DFT results

1. Ti<sub>3</sub>Nb<sub>2</sub>Co (P4/mmm, #123): DFT-PBEsol theoretical band gap 0.00 eV